DFT results

| formula | symmetry | method | other spins edge below the valence band top [eV] | other spins edge above the conduction band bottom [eV] |
|---|---|---|---|---|
| lithium thallium neptunium selenide (LiTlNpSe3) | Cmcm | r2SCAN+rVV10 | 0.18 | 1.00 |
| cesium silver iridium fluoride (CsAgIrF6) | C2 | DFT-r2SCAN | 0.22 | 2.58 |